{"compound": "Ca6Mg16Zn7", "space_group": "Fm-3m", "method": "r2SCAN meta-GGA", "unit cell volume (Z = 4) [Å³]": 2634}